DFT results

rhombohedral Sn2TlLiI6 [R3, #146]; r2SCAN+rVV10; average net Bader charge per Li atom 0.91 e; average net Bader charge per Tl atom 0.59 e; average net Bader charge per Sn atom 0.98 e; average net Bader charge per I atom -0.58 e
rhombohedral NiKP3O9 [R3, #146]; r2SCAN+U; average net Bader charge per K atom 0.91 e; average net Bader charge per Ni atom 1.46 e; average net Bader charge per P atom 3.86 e; average net Bader charge per O atom -1.55 e
tetragonal Cs5Se3 [I4/m, #87]; r2SCAN+rVV10; average net Bader charge per Cs atom 0.74 e; average net Bader charge per Se atom -1.23 e
tetragonal Zn2Pd9Sb [P4/mmm, #123]; DFT (r2SCAN); average net Bader charge per Pd atom -0.20 e; average net Bader charge per Zn atom 0.57 e; average net Bader charge per Sb atom 0.70 e
orthorhombic K3As11 [Pbcn, #60]; r2SCAN+rVV10; average net Bader charge per K atom 0.80 e; average net Bader charge per As atom -0.22 e
Ni3Pt2Ga8 [Cmmm]; DFT (r2SCAN); average net Bader charge per Ni atom -0.47 e; average net Bader charge per Pt atom -1.27 e; average net Bader charge per Ga atom 0.49 e
orthorhombic Ca3Sb4 [Cmcm, #63]; r2SCAN+rVV10; average net Bader charge per Ca atom 1.39 e; average net Bader charge per Sb atom -1.05 e
cubic Cu3AsS4 [P-43m, #215]; DFT (r2SCAN); average net Bader charge per Cu atom 0.57 e; average net Bader charge per As atom 0.95 e; average net Bader charge per S atom -0.67 e
MnPd5S [P4/mmm]; DFT (r2SCAN); average net Bader charge per Mn atom 0.98 e; average net Bader charge per Pd atom -0.12 e; average net Bader charge per S atom -0.38 e
tetragonal PtNiCaGe2 [I-4m2, #119]; DFT (r2SCAN); average net Bader charge per Ca atom 1.43 e; average net Bader charge per Ni atom -0.13 e; average net Bader charge per Pt atom -1.07 e; average net Bader charge per Ge atom -0.11 e
orthorhombic RhNi2Cr [Pmm2, #25]; DFT (r2SCAN); average net Bader charge per Cr atom 0.84 e; average net Bader charge per Ni atom -0.13 e; average net Bader charge per Rh atom -0.57 e
orthorhombic ZrNiBaS3 [Cmcm, #63]; DFT (r2SCAN); average net Bader charge per Ba atom 1.44 e; average net Bader charge per Ni atom 0.26 e; average net Bader charge per Zr atom 2.05 e; average net Bader charge per S atom -1.25 e
HfPt9Sn2 [P4/mmm]; DFT (r2SCAN); average net Bader charge per Hf atom 2.02 e; average net Bader charge per Pt atom -0.49 e; average net Bader charge per Sn atom 1.21 e
CaNiCuSi2 [I-4m2]; DFT (r2SCAN); average net Bader charge per Ca atom 1.38 e; average net Bader charge per Ni atom -0.49 e; average net Bader charge per Cu atom -0.34 e; average net Bader charge per Si atom -0.28 e
cubic La4Ge3 [I-43d, #220]; DFT (r2SCAN); average net Bader charge per La atom 1.40 e; average net Bader charge per Ge atom -1.87 e
tetragonal Au2NiMo [P4mm, #99]; DFT (r2SCAN); average net Bader charge per Mo atom 0.66 e; average net Bader charge per Ni atom -0.11 e; average net Bader charge per Au atom -0.28 e
orthorhombic AlFe4V3 [Pmmm, #47]; DFT (r2SCAN); average net Bader charge per V atom 0.84 e; average net Bader charge per Fe atom -0.97 e; average net Bader charge per Al atom 1.35 e
hexagonal Nb4CP2 [P-62m, #189]; DFT (r2SCAN); average net Bader charge per Nb atom 1.22 e; average net Bader charge per C atom -1.87 e; average net Bader charge per P atom -1.50 e
orthorhombic Zn3Cu4Pt [Pmma, #51]; DFT (r2SCAN); average net Bader charge per Pt atom -0.89 e; average net Bader charge per Cu atom 0.02 e; average net Bader charge per Zn atom 0.27 e
rhombohedral Al3Pt4Mn [R-3m, #166]; DFT (r2SCAN); average net Bader charge per Mn atom 1.00 e; average net Bader charge per Pt atom -1.86 e; average net Bader charge per Al atom 2.15 e
cubic Os4ThP12 [Im-3, #204]; DFT (r2SCAN); average net Bader charge per Th atom 2.08 e; average net Bader charge per Os atom 0.02 e; average net Bader charge per P atom -0.18 e
triclinic C11H14N4 [P-1, #2]; r2SCAN+rVV10; average net Bader charge per C atom 0.28 e; average net Bader charge per H atom 0.08 e; average net Bader charge per N atom -1.06 e
tetragonal AgPt3Zr8 [P4/mmm, #123]; DFT (r2SCAN); average net Bader charge per Pt atom -1.85 e; average net Bader charge per Ag atom -1.20 e
ScAmSe3 [Cmcm]; DFT (r2SCAN); average net Bader charge per Sc atom 1.80 e; average net Bader charge per Am atom 1.65 e; average net Bader charge per Se atom -1.15 e
cubic Al10V [Fd-3m, #227]; DFT (r2SCAN); average net Bader charge per V atom -0.44 e; average net Bader charge per Al atom 0.04 e
triclinic Ta2LaO5N [P1, #1]; DFT (r2SCAN); average net Bader charge per La atom 2.20 e; average net Bader charge per Ta atom 2.92 e; average net Bader charge per O atom -1.30 e; average net Bader charge per N atom -1.53 e
orthorhombic PtNa2Se2 [Cmc2_1, #36]; DFT (r2SCAN); average net Bader charge per Na atom 0.85 e; average net Bader charge per Pt atom -0.21 e; average net Bader charge per Se atom -0.75 e
tetragonal Sn3AgPt4Ca2 [P-4m2, #115]; DFT (r2SCAN); average net Bader charge per Ca atom 1.47 e; average net Bader charge per Pt atom -1.11 e; average net Bader charge per Ag atom -0.09 e; average net Bader charge per Sn atom 0.53 e
gamma-Al12Mg17; DFT (r2SCAN); average net Bader charge per Mg atom 1.37 e; average net Bader charge per Al atom -1.94 e
monoclinic In3AuMg6 [P2_1/m, #11]; DFT (r2SCAN); average net Bader charge per Mg atom 1.39 e; average net Bader charge per Au atom -3.58 e; average net Bader charge per In atom -1.58 e
Y-type hexaferrite Fe6ZnBaO11; r2SCAN+U; average net Bader charge per Ba atom 1.60 e; average net Bader charge per Zn atom 1.35 e; average net Bader charge per Fe atom 1.88 e; average net Bader charge per O atom -1.30 e
tetragonal C24H20O4PRe [I-4, #82]; r2SCAN+rVV10; average net Bader charge per Re atom 2.90 e; average net Bader charge per H atom 0.08 e; average net Bader charge per C atom -0.15 e; average net Bader charge per P atom 2.81 e; average net Bader charge per O atom -0.96 e